First-principles data

[HSE06 + SOC] trigonal InSiTe3 (P-31m, trigonal), mobile holes (h⁺): Seebeck coefficient at 900 K (doping 1e+18 per cm³) = 287 μV/K, Seebeck coefficient at 900 K (doping 1e+19 per cm³) = 459 μV/K, Seebeck coefficient at 900 K (doping 1e+20 per cm³) = 284 μV/K, Seebeck coefficient at 900 K (doping 1e+21 per cm³) = 135 μV/K
[HSE06 + SOC] rhombohedral AgBS2 (R3c, rhombohedral), mobile holes (h⁺): Seebeck coefficient at 900 K (doping 1e+18 per cm³) = 721 μV/K, Seebeck coefficient at 900 K (doping 1e+19 per cm³) = 522 μV/K, Seebeck coefficient at 900 K (doping 1e+20 per cm³) = 324 μV/K, Seebeck coefficient at 900 K (doping 1e+21 per cm³) = 132 μV/K
[r²SCAN + SOC] triclinic ZnGaAlTeSe3 (P1, triclinic), mobile holes (h⁺): Seebeck coefficient at 900 K (doping 1e+18 per cm³) = 687 μV/K, Seebeck coefficient at 900 K (doping 1e+19 per cm³) = 490 μV/K, Seebeck coefficient at 900 K (doping 1e+20 per cm³) = 300 μV/K, Seebeck coefficient at 900 K (doping 1e+21 per cm³) = 138 μV/K
[HSE06 + SOC] SrNb2O6 (P21/c), holes (remark: The holes are so heavy that they may hop rather than move in bands, which the calculation assumes): Seebeck coefficient at 900 K (doping 1e+18 per cm³) = 853 μV/K, Seebeck coefficient at 900 K (doping 1e+19 per cm³) = 655 μV/K, Seebeck coefficient at 900 K (doping 1e+20 per cm³) = 456 μV/K, Seebeck coefficient at 900 K (doping 1e+21 per cm³) = 257 μV/K
[HSE06 + SOC] monoclinic Y2MgTe4 (C2/m, monoclinic), electrons in the conduction band: Seebeck coefficient at 900 K (doping 1e+18 per cm³) = -706 μV/K, Seebeck coefficient at 900 K (doping 1e+19 per cm³) = -512 μV/K, Seebeck coefficient at 900 K (doping 1e+20 per cm³) = -316 μV/K, Seebeck coefficient at 900 K (doping 1e+21 per cm³) = -133 μV/K
[r²SCAN + SOC] triclinic TaSeO5 (P1, triclinic), mobile holes (h⁺) (remark: The holes are so heavy that they may hop rather than move in bands, which the calculation assumes): Seebeck coefficient at 900 K (doping 1e+18 per cm³) = 798 μV/K, Seebeck coefficient at 900 K (doping 1e+19 per cm³) = 600 μV/K, Seebeck coefficient at 900 K (doping 1e+20 per cm³) = 401 μV/K, Seebeck coefficient at 900 K (doping 1e+21 per cm³) = 199 μV/K
[HSE06 + SOC] pyrite-type ZnSe2 (Pa-3, cubic), mobile holes (h⁺): Seebeck coefficient at 900 K (doping 1e+18 per cm³) = 679 μV/K, Seebeck coefficient at 900 K (doping 1e+19 per cm³) = 481 μV/K, Seebeck coefficient at 900 K (doping 1e+20 per cm³) = 285 μV/K, Seebeck coefficient at 900 K (doping 1e+21 per cm³) = 108 μV/K
[HSE06 + SOC] triclinic Sc(NH3)Cl3 (P-1, triclinic), mobile holes (h⁺): Seebeck coefficient at 900 K (doping 1e+18 per cm³) = 781 μV/K, Seebeck coefficient at 900 K (doping 1e+19 per cm³) = 582 μV/K, Seebeck coefficient at 900 K (doping 1e+20 per cm³) = 385 μV/K, Seebeck coefficient at 900 K (doping 1e+21 per cm³) = 195 μV/K